Calculated properties

Crystal	Symmetry	Method	Result
Al<sub>3</sub>NiRu<sub>2</sub>	Cmmm	DFT (r2SCAN)	unit cell volume 153.4 Å³; number of atoms in the cell 12; volume per atom 12.78 Å³
CdCaGe<sub>2</sub>As<sub>4</sub>	P1	DFT (r2SCAN)	unit cell volume (Z = 3) 606.1 Å³; volume per atom 25.25 Å³
Ag<sub>3</sub>K<sub>3</sub>Sb<sub>2</sub>	R-3m	r2SCAN+rVV10	unit cell volume (hexagonal axes, Z = 3) 722.4 Å³; volume per atom 30.10 Å³
CuPtIrRu	P3m1	DFT-PBEsol	unit cell volume (Z = 1) 54.65 Å³; volume per atom 13.66 Å³
ZnMn2O3	Imm2	r2SCAN+U	unit cell volume (12 atoms) 153.1 Å³
IrY<sub>6</sub>Se<sub>5</sub>	C2/m	DFT (r2SCAN)	unit cell volume 593.3 Å³; number of atoms in the cell 24
MnP-type PdGe	Pnma	RPBE	unit cell volume 136.1 Å³; number of atoms in the cell 8
Pb<sub>2</sub>SbF<sub>7</sub>	Cmc2<sub>1</sub>	DFT (r2SCAN)	unit cell volume (40 atoms) 644.4 Å³
HgCu<sub>2</sub>I<sub>4</sub>	P-4m2	DFT (r2SCAN)	unit cell volume 238.9 Å³; number of atoms in the cell 7
KHBr<sub>2</sub>	R-3m	r2SCAN+D3(BJ)	unit cell volume (hexagonal axes, Z = 3) 419.5 Å³
RhAuSr<sub>2</sub>O<sub>6</sub>	C2/m	DFT (r2SCAN)	unit cell volume (20 atoms) 276.0 Å³
MnSiN<sub>2</sub>	Cm	DFT-PBEsol	unit cell volume 75.65 Å³; number of formula units Z 2
PbCd4S3Se2	I4mm	PET-OMAD-S (machine-learned potential)	unit cell volume 442.9 Å³; number of formula units Z 2
Rh<sub>2</sub>CoTe<sub>6</sub>	C2/m	r2SCAN+rVV10	unit cell volume (Z = 2) 424.1 Å³; volume per atom 23.56 Å³
BiMgRaH	P3m1	DFT (r2SCAN)	unit cell volume 113.9 Å³; number of atoms in the cell 4
In<sub>7</sub>Si	R-3m	DFT-PBEsol	unit cell volume (hexagonal axes, 96 atoms) 2480 Å³